* InCu₂LaSi (P4/nmm): DFT-r2SCAN reflectivity at 450 nm 47 %, reflectivity at 550 nm 49 %, reflectivity at 633 nm 48 %, reflectivity at 650 nm 48 %
* Al₆Rh₅Mg (Immm): DFT-r2SCAN reflectivity at 450 nm 34 %, reflectivity at 550 nm 42 %, reflectivity at 633 nm 52 %, reflectivity at 650 nm 54 %
* Y3SnB (Pm-3m): DFT-r2SCAN reflectivity at 450 nm 40 %, reflectivity at 550 nm 43 %, reflectivity at 633 nm 47 %, reflectivity at 650 nm 47 %
* InPd₂Zr₃ (P4/mmm): DFT-r2SCAN reflectivity at 450 nm 38 %, reflectivity at 550 nm 50 %, reflectivity at 633 nm 57 %, reflectivity at 650 nm 57 %
* Pd15Zn4Bi (P4/mmm): DFT-r2SCAN reflectivity at 450 nm 61 %, reflectivity at 550 nm 64 %, reflectivity at 633 nm 62 %, reflectivity at 650 nm 63 %
* Pt₂TiCa (P4/mmm): DFT-r2SCAN reflectivity at 450 nm 42 %, reflectivity at 550 nm 56 %, reflectivity at 633 nm 57 %, reflectivity at 650 nm 56 %
* AlPd₂Ca₂ (Fdd2): DFT-r2SCAN reflectivity at 450 nm 49 %, reflectivity at 550 nm 62 %, reflectivity at 633 nm 69 %, reflectivity at 650 nm 70 %
* Pd₃Ni₃Mo (P6₃/m): DFT-r2SCAN reflectivity at 450 nm 66 %, reflectivity at 550 nm 68 %, reflectivity at 633 nm 68 %, reflectivity at 650 nm 68 %
* IrRuScSi (F4̄3m): DFT-r2SCAN reflectivity at 450 nm 40 %, reflectivity at 550 nm 52 %, reflectivity at 633 nm 51 %, reflectivity at 650 nm 52 %
* Ga₂Au₇Sr₂ (C2/m): DFT-r2SCAN reflectivity at 450 nm 58 %, reflectivity at 550 nm 65 %, reflectivity at 633 nm 68 %, reflectivity at 650 nm 69 %
* BaYTe2 (R-3m): r2SCAN+rVV10 reflectivity at 450 nm 21 %, reflectivity at 550 nm 11 %, reflectivity at 633 nm 7 %, reflectivity at 650 nm 7 %
* Co₂MnMgC (P4/mmm): DFT-r2SCAN reflectivity at 450 nm 42 %, reflectivity at 550 nm 47 %, reflectivity at 633 nm 49 %, reflectivity at 650 nm 48 %
* Ni₄HoB (P6/mmm): DFT-r2SCAN reflectivity at 450 nm 58 %, reflectivity at 550 nm 62 %, reflectivity at 633 nm 63 %, reflectivity at 650 nm 62 %
* ZnIr₃Y₂ (R3̄m): DFT-r2SCAN reflectivity at 450 nm 56 %, reflectivity at 550 nm 52 %, reflectivity at 633 nm 53 %, reflectivity at 650 nm 54 %
* GaIn₅Mg₆ (C2/m): DFT-r2SCAN reflectivity at 450 nm 83 %, reflectivity at 550 nm 75 %, reflectivity at 633 nm 70 %, reflectivity at 650 nm 76 %
* RhTaTi₂ (P4/mmm): DFT-r2SCAN reflectivity at 450 nm 47 %, reflectivity at 550 nm 54 %, reflectivity at 633 nm 59 %, reflectivity at 650 nm 59 %
* SnRuZr (P6̄2m): DFT-r2SCAN reflectivity at 450 nm 52 %, reflectivity at 550 nm 52 %, reflectivity at 633 nm 52 %, reflectivity at 650 nm 51 %
* Ba2RhIrSn4 (Amm2): DFT-r2SCAN reflectivity at 450 nm 40 %, reflectivity at 550 nm 37 %, reflectivity at 633 nm 40 %, reflectivity at 650 nm 41 %
* Ca3YSe4 (Cmmm): r2SCAN+rVV10 reflectivity at 450 nm 14 %, reflectivity at 550 nm 10 %, reflectivity at 633 nm 7 %, reflectivity at 650 nm 6 %
* Pt₃RhBa₂Ge₄ (P4̄m2): DFT-r2SCAN reflectivity at 450 nm 44 %, reflectivity at 550 nm 50 %, reflectivity at 633 nm 61 %, reflectivity at 650 nm 62 %
* InBa₄P₄ (P4₂/nmc): r2SCAN+rVV10 reflectivity at 450 nm 27 %, reflectivity at 550 nm 25 %, reflectivity at 633 nm 24 %, reflectivity at 650 nm 24 %
* Ta2MoCo (Fm-3m): DFT-r2SCAN reflectivity at 450 nm 58 %, reflectivity at 550 nm 58 %, reflectivity at 633 nm 58 %, reflectivity at 650 nm 57 %
* ScZr2TaO (P4/mmm): DFT-r2SCAN reflectivity at 450 nm 56 %, reflectivity at 550 nm 59 %, reflectivity at 633 nm 59 %, reflectivity at 650 nm 59 %
* SnAl₅Sr₃Ba₂ (P6̄m2): DFT-r2SCAN reflectivity at 450 nm 46 %, reflectivity at 550 nm 53 %, reflectivity at 633 nm 53 %, reflectivity at 650 nm 52 %